DFT results

Within r2SCAN+U, Ni2Mn3W(PO4)6 (space group P1) is found to have a formation energy from the elements of -2.20 eV per atom.
Within r2SCAN+U, EuRh2P2 (space group I4/mmm) is found to have an avg. spin mag. moment per Eu (own + induced) of 6.92 μB.
Within r2SCAN meta-GGA, BaRu6O12 (space group P4/n) (evaluated at temperature T = 600 K) is found to have a size of cubic forces relative to harmonic forces in per cent for classical thermal motion of 23 and a percentage contribution of four-phonon processes to the scattering of heat-carrying phonons of 7.
CeTe3 (space group Cmcm) was studied in r2SCAN meta-GGA, where its formation energy from the elements equals -1.17 eV per atom.
Within r2SCAN meta-GGA, HfNb2C2 (space group Immm) is found to have a principal component of the electric field gradient at the hafnium site of 34.1 ×10²¹ V/m², an EFG asymmetry parameter η at the Hf site of 0.07, a magnitude of the Hf quadrupole coupling constant of 2782 MHz, a highest pure quadrupole resonance frequency of hafnium of 596 MHz, a principal component of the electric field gradient at the niobium site of -11.4 ×10²¹ V/m² and an EFG asymmetry parameter η at the Nb site of 0.37.
BiScSe3(001) surface (space group Pnma) was studied in r2SCAN+rVV10, where its surface ionization potential equals 5.70 eV.
Within r2SCAN with HSE06 band edges, the point defect Co_Li in Li4Ta3NbO12 (space group R3) (Wyck. 3a, frac. coords. 0 0 0.75) (remark: further charges may be stable) is found to have a (1+/0) thermodynamic transition level above the valence band edge of 3.99 eV and a (1+/0) thermodynamic transition level below the conduction band edge of 1.19 eV.
The point defect Li_Mg in MgCdTe2 (space group Cm) (Wyck. 2a, frac. coords. 0.25 0 0.75) was studied in r2SCAN+rVV10 with HSE06 band edges, where its (0/1-) thermodynamic transition level above the valence band edge equals 0.10 eV and its (0/1-) thermodynamic transition level below the conduction band edge equals 2.29 eV.
Within r2SCAN+rVV10, Sn3Bi (space group P4/mmm) is found to have an ωp of 9.30 eV, a Fermi velocity vF (rms) of 13.6 ×10⁵ m/s, a bulk resistivity × electron mean free path of 8.08 ×10⁻¹⁶ Ω m², a smallest principal plasma frequency of 8.72 eV, a Drude plasma energy (maximum over directions) of 9.57 eV and an electrical resistivity times electron mean free path (ρ·λ) for transport along the best axis of 7.66 ×10⁻¹⁶ Ω m².
SrRhSb (space group P21/c) was studied in r2SCAN+rVV10, where its imaginary part of the interband dielectric function at 0.5 eV equals 22, its imaginary part of the interband dielectric function at 0.75 eV equals 25, its imaginary part of the interband dielectric function at 1 eV equals 32, its imaginary part of the interband dielectric function at 1.25 eV equals 27, its imaginary part of the interband dielectric function at 1.5 eV equals 19 and its imaginary part of the interband dielectric function at 2 eV equals 15.
La3Pt8Au (space group R3m) was studied in r2SCAN meta-GGA, where its formation energy from the elements equals -1.03 eV per atom.
NiPdF6 (space group R-3) was studied in HSE06 hybrid DFT (remark: without scattering by spins), where its phonon thermal conductivity along a at 300 K from the BTE with HSE06 force constants equals 9.19 W/(m·K), its HSE06-BTE κl ∥ b at 300 K equals 9.19 W/(m·K), its HSE06 lattice thermal conductivity κ_lat in the c direction at 300 K from the phonon Boltzmann equation equals 12.78 W/(m·K), its isotopically pure mean κL at 300 K (HSE06, BTE) equals 10.46 W/(m·K) and its BTE-calculated κ_latt in the direction of easiest heat flow at 300 K (DFT-HSE06) equals 12.78 W/(m·K).
Rb3Ag2F6 (space group I4/mmm) was studied in r2SCAN meta-GGA, where its cell volume per atom equals 19.1 A^3/atom.
Cs2PoS2 (space group Cmc21) was studied in HSE06 hybrid DFT, where its calculated direct gap Eg^dir equals 1.75 eV, its calculated band gap with SOC equals 1.55 eV and its calculated minimum direct band gap with spin-orbit coupling equals 1.63 eV.
Within r2SCAN meta-GGA, LaRh3Sb2 (space group C2/m) is found to have a DOS at the Fermi level (SOC included) of 0.32 per eV per atom.
Within r2SCAN+rVV10, InAlP2S8 (space group P222) is found to have a hole effective mass along b of 1.4 mₑ, an a-axis hole mass mh,a of 1.8 mₑ and a mh* (∥ c) of 1.8 mₑ.
Holes in Ba3W2O9 (space group R-3m) was studied in HSE06 with spin–orbit coupling, where its Seebeck coefficient (1e+18 cm⁻³ doping, 300 K) equals 778 μV/K, its Seebeck coefficient (1e+19 cm⁻³ doping, 300 K) equals 580 μV/K, its Seebeck coefficient (1e+20 cm⁻³ doping, 300 K) equals 382 μV/K and its Seebeck coefficient (1e+21 cm⁻³ doping, 300 K) equals 187 μV/K.
The (010) surface of Cs2K2Cd3O5 (space group P-1) was studied in r2SCAN meta-GGA, where its E_surf equals 0.32 J m-2.
Within HSE06 hybrid DFT, Yb on La's site in amorphous La2Si2O7 (mean over sites) (remark: this method missed its lab check; a learned potential made the glass) is found to have a vertical transition level (0 → -1) relative to the valence band maximum of 5.60 eV, an EC − Et, vertical transition 0 → -1 of 0.23 eV, a vertical transition level (-1 → 0) relative to the valence band maximum of 2.71 eV and an EC − Et, vertical transition -1 → 0 of 3.13 eV.
Within DFT (PBEsol), W2CuCS2 (space group P3m1) is found to have a density of states within about 0.2 eV of the Fermi energy of 0.468 states/eV per atom, an orientationally averaged unscreened plasma frequency of 3.234 eV, a bare in-plane plasma frequency ωp,ab of 3.752 eV, a free-carrier plasma energy in the c direction of 1.795 eV, an orientation-averaged ρλ product of 17.05 10⁻¹⁶ Ω m² and an in-plane ρλ product of 12.77 10⁻¹⁶ Ω m².
ZnCd2HgS3Se (space group Pm) was studied in r2SCAN+D4, where its hole effective mass mh* harmonically averaged over directions equals 0.293 mₑ and its E_mix (ref. Cd3HgS3Se and Zn3HgS3Se, both Pm) equals 9.967 meV/atom.
Within PET-OMat-S (machine-learned potential), MoCo4Al5 (space group P4/mmm) (+1.2% (001) biaxial strain) is found to have a cell volume per atom of 12.4 A^3/atom.
Ba2SrAl (space group P4/mmm) was studied in r2SCAN meta-GGA, where its number of 5p electrons per barium atom in filled states equals 6.0, its DOS-weighted average of E − EF over occupied Ba 5p states equals -14.28 eV, its number of 3p electrons per aluminum atom in filled states equals 2.9 and its DOS-weighted average of E − EF over occupied Al 3p states equals -0.97 eV.
Within r2SCAN meta-GGA, Al3VC2P2 (space group P-3m1) is found to have a formation energy from the elements of -0.22 eV per atom.
Tm2MgSe4 (space group Fd-3m) was studied in r2SCAN+rVV10, where its constant-volume specific heat capacity at 298 K equals 0.246 J g⁻¹ K⁻¹.
Within BEEF-vdW, AlB2P2Sb (space group P3m1) (remark: without LO-TO splitting) is found to have a highest Γ-point phonon frequency of 690 cm^-1.
Within r2SCAN+rVV10, BaTaSe3 (space group P63/mmc) is found to have an imaginary part of the interband dielectric function at 0.5 eV of 13, an imaginary part of the interband dielectric function at 0.75 eV of 7.3, an imaginary part of the interband dielectric function at 1 eV of 4.1, an imaginary part of the interband dielectric function at 1.25 eV of 2.8, an imaginary part of the interband dielectric function at 1.5 eV of 3.3 and an imaginary part of the interband dielectric function at 2 eV of 7.8.
In4As3P (space group Pmm2) was studied in HSE06 with spin–orbit coupling, where its undoped Seebeck coefficient at 600 K equals -391 μV/K and its undoped Seebeck coefficient at 900 K equals -250 μV/K.
Within r2SCAN meta-GGA, Fe4Pt5 (space group I4/mmm) is found to have an imaginary part of the interband dielectric function at 3 eV of 17 and an imaginary part of the interband dielectric function at 5 eV of 6.3.
Within DFT (PBEsol), GaSc4N5 (space group Imm2) is found to have a static k value of 12.8.
Within PET-OMat-S (machine-learned potential), HfTa3C4 (space group Cmmm) is found to have a lowest zone-center optical phonon frequency (negative if imaginary) of 85.91 cm^-1.
Sr6Pt(CN2)2N3(010) surface (space group P21212) (outermost layer N, subsurface C, N and Sr, from the bulk band edges) was studied in r2SCAN meta-GGA, where its surface electron affinity χ equals 2.88 eV.